AgIn5Se8 (silver indium selenide) (space group P-42m) was studied in HSE06 + spin-orbit coupling, where its undoped conductivity σ along lattice vector a divided by scattering time τ at 900 K equals 0.0084 ×10¹⁸ per Ω m s and its intrinsic c-axis conductivity per unit relaxation time (σc/τ) at T = 900 K equals 0.0064 ×10¹⁸ per Ω m s.

Lu2MgGe2 (space group P4/mbm) was studied in r2SCAN + spin-orbit coupling (remark: The undoped crystal's own electrons and holes change the coefficient by 10 μV/K or more up to 10²¹ per cm³ at 300 K, up to 10²¹ at 600 K and up to 10²¹ at 900 K, and the second set's often at heavier doping and lower temperature too. Those values hang on the overlap, and on giving electrons and holes the same relaxation time. r2SCAN can close a real gap. HSE06 gives these bands no gap), where its undoped conductivity σ along lattice vector a divided by scattering time τ at 300 K equals 130 ×10¹⁸ per Ω m s, its undoped conductivity σ along lattice vector a divided by scattering time τ at 600 K equals 130 ×10¹⁸ per Ω m s, its undoped conductivity σ along lattice vector a divided by scattering time τ at 900 K equals 130 ×10¹⁸ per Ω m s, its intrinsic c-axis conductivity per unit relaxation time (σc/τ) at T = 300 K equals 250 ×10¹⁸ per Ω m s, its intrinsic c-axis conductivity per unit relaxation time (σc/τ) at T = 600 K equals 250 ×10¹⁸ per Ω m s and its intrinsic c-axis conductivity per unit relaxation time (σc/τ) at T = 900 K equals 250 ×10¹⁸ per Ω m s.

Within r2SCAN + spin-orbit coupling, BaCa2BiAs (barium calcium bismuth arsenide) (space group P4mm) is found to have a σ/τ at zero doping and T = 900 K of 0.0016 ×10¹⁸ per Ω m s.

Ba3 S1 Te2 (space group P-3m1) was studied in r2SCAN + spin-orbit coupling, where its σ/τ at zero doping and T = 900 K equals 0.00022 ×10¹⁸ per Ω m s.

AuIrSe2 (gold iridium selenide) (space group R-3m) was studied in r2SCAN + spin-orbit coupling (remark: The undoped crystal's own electrons and holes change the coefficient by 10 μV/K or more up to 10¹⁸ per cm³ at 600 K and up to 10¹⁹ at 900 K, and the second set's often at heavier doping and lower temperature too. Those values, of which some even have their sign reversed, hang on the gap, and on giving electrons and holes the same relaxation time. r2SCAN usually makes a gap too narrow. HSE06 gives these bands a gap of 1.40 eV), where its σ/τ at zero doping and T = 600 K equals 0.010 ×10¹⁸ per Ω m s and its σ/τ at zero doping and T = 900 K equals 0.21 ×10¹⁸ per Ω m s.

MgHfN2 (magnesium hafnium nitride) (space group I4_1/amd) was studied in r2SCAN + spin-orbit coupling, where its σ/τ at zero doping and T = 600 K equals 7.8e-05 ×10¹⁸ per Ω m s and its σ/τ at zero doping and T = 900 K equals 0.0059 ×10¹⁸ per Ω m s.

ZrSnTe4 (zirconium tin telluride) (space group Cmc2_1) was studied in HSE06 + spin-orbit coupling, where its intrinsic c-axis conductivity per unit relaxation time (σc/τ) at T = 300 K equals 0.00012 ×10¹⁸ per Ω m s, its intrinsic c-axis conductivity per unit relaxation time (σc/τ) at T = 600 K equals 0.042 ×10¹⁸ per Ω m s and its intrinsic c-axis conductivity per unit relaxation time (σc/τ) at T = 900 K equals 0.36 ×10¹⁸ per Ω m s.

WMo3S8 (tungsten molybdenum sulfide) (space group P-6m2) was studied in r2SCAN + spin-orbit coupling (remark: The undoped crystal's own electrons and holes change the coefficient by 10 μV/K or more up to 10¹⁸ per cm³ at 900 K, and the second set's often at heavier doping and lower temperature too. Those values hang on the gap, and on giving electrons and holes the same relaxation time. r2SCAN usually makes a gap too narrow), where its σ/τ at zero doping and T = 600 K equals 0.00058 ×10¹⁸ per Ω m s and its σ/τ at zero doping and T = 900 K equals 0.024 ×10¹⁸ per Ω m s.

CaCuP (calcium copper phosphide) (space group P6_3/mmc) was studied in r2SCAN + spin-orbit coupling (remark: The undoped crystal's own electrons and holes change the coefficient by 10 μV/K or more up to 10¹⁹ per cm³ at 300 K, up to 10²⁰ at 600 K and up to 10²⁰ at 900 K, and the second set's often at heavier doping and lower temperature too. Those values hang on the overlap, and on giving electrons and holes the same relaxation time. r2SCAN can close a real gap. HSE06 gives these bands a gap of 0.40 eV), where its σ/τ at zero doping and T = 300 K equals 5.0 ×10¹⁸ per Ω m s, its σ/τ at zero doping and T = 600 K equals 11 ×10¹⁸ per Ω m s and its σ/τ at zero doping and T = 900 K equals 18 ×10¹⁸ per Ω m s.

Within r2SCAN + spin-orbit coupling, CuGaTeSe (space group Cc) (remark: The undoped crystal's own electrons and holes change the coefficient by 10 μV/K or more up to 10¹⁹ per cm³ at 900 K, and the second set's often at heavier doping and lower temperature too. Those values hang on the gap, and on giving electrons and holes the same relaxation time. r2SCAN usually makes a gap too narrow. HSE06 gives these bands a gap of 1.26 eV) is found to have a σ/τ at zero doping and T = 300 K of 6.4e-06 ×10¹⁸ per Ω m s, a σ/τ at zero doping and T = 600 K of 0.0075 ×10¹⁸ per Ω m s and a σ/τ at zero doping and T = 900 K of 0.10 ×10¹⁸ per Ω m s.

Lu2Ta2O7 (lutetium tantalum oxide) (space group Fd-3m) was studied in HSE06 + spin-orbit coupling, where its σ/τ at zero doping and T = 300 K equals 4.5 ×10¹⁸ per Ω m s, its σ/τ at zero doping and T = 600 K equals 8.4 ×10¹⁸ per Ω m s and its σ/τ at zero doping and T = 900 K equals 13 ×10¹⁸ per Ω m s.

SrIn2P2 (strontium indium phosphide) (space group R-3m) was studied in r2SCAN + spin-orbit coupling (remark: The undoped crystal's own electrons and holes change the coefficient by 10 μV/K or more up to 10¹⁸ per cm³ at 900 K, and the second set's often at heavier doping and lower temperature too. Those values hang on the gap, and on giving electrons and holes the same relaxation time. r2SCAN usually makes a gap too narrow. HSE06 gives these bands a gap of 0.95 eV), where its σ/τ at zero doping and T = 600 K equals 0.0020 ×10¹⁸ per Ω m s and its σ/τ at zero doping and T = 900 K equals 0.042 ×10¹⁸ per Ω m s.

AgBiZnO4 (space group Imma) was studied in HSE06 + spin-orbit coupling, where its undoped conductivity σ along lattice vector a divided by scattering time τ at 300 K equals 0.0038 ×10¹⁸ per Ω m s, its undoped conductivity σ along lattice vector a divided by scattering time τ at 600 K equals 0.36 ×10¹⁸ per Ω m s, its undoped conductivity σ along lattice vector a divided by scattering time τ at 900 K equals 1.8 ×10¹⁸ per Ω m s, its σbb/τ at zero doping and T = 300 K equals 0.0033 ×10¹⁸ per Ω m s, its σbb/τ at zero doping and T = 600 K equals 0.31 ×10¹⁸ per Ω m s and its σbb/τ at zero doping and T = 900 K equals 1.6 ×10¹⁸ per Ω m s.

Zn2In2S5 (zinc indium sulfide) (space group R3m) was studied in r2SCAN + spin-orbit coupling (remark: The undoped crystal's own electrons and holes change the coefficient by 10 μV/K or more up to 10¹⁹ per cm³ at 600 K and up to 10¹⁹ at 900 K, and the second set's often at heavier doping and lower temperature too. Those values, of which some even have their sign reversed, hang on the gap, and on giving electrons and holes the same relaxation time. r2SCAN usually makes a gap too narrow. HSE06 gives these bands a gap of 0.85 eV), where its σ/τ at zero doping and T = 300 K equals 0.0014 ×10¹⁸ per Ω m s, its σ/τ at zero doping and T = 600 K equals 0.12 ×10¹⁸ per Ω m s and its σ/τ at zero doping and T = 900 K equals 0.60 ×10¹⁸ per Ω m s.

Within r2SCAN + spin-orbit coupling, Ag1 Bi1 Cl2 S1 (space group Cmcm) (remark: The undoped crystal's own electrons and holes change the coefficient by 10 μV/K or more up to 10¹⁹ per cm³ at 900 K, and the second set's often at heavier doping and lower temperature too. Those values hang on the gap, and on giving electrons and holes the same relaxation time. r2SCAN usually makes a gap too narrow. HSE06 gives these bands a gap of 1.55 eV) is found to have a σ/τ at zero doping and T = 600 K of 0.0010 ×10¹⁸ per Ω m s and a σ/τ at zero doping and T = 900 K of 0.037 ×10¹⁸ per Ω m s.

Within HSE06 + spin-orbit coupling, Zr3Pd4Bi2Sb2 (zirconium palladium bismuth antimonide) (space group I-42m) is found to have an undoped conductivity σ along lattice vector a divided by scattering time τ at 600 K of 0.0028 ×10¹⁸ per Ω m s, an undoped conductivity σ along lattice vector a divided by scattering time τ at 900 K of 0.079 ×10¹⁸ per Ω m s, an intrinsic c-axis conductivity per unit relaxation time (σc/τ) at T = 600 K of 0.0038 ×10¹⁸ per Ω m s and an intrinsic c-axis conductivity per unit relaxation time (σc/τ) at T = 900 K of 0.10 ×10¹⁸ per Ω m s.